[AFQMC on cohesion (with the RPA's size correction)] CdZnSe2 (P-4m2, no. 115): cohesive energy by AFQMC = 2.71 eV per atom, share of the cohesive energy that comes from correlation = 39.5 %
[AFQMC on cohesion (with the RPA's size correction)] MgSc2O4 (Fd-3m, no. 227): cohesive energy by AFQMC = 6.54 eV per atom, share of the cohesive energy that comes from correlation = 30 %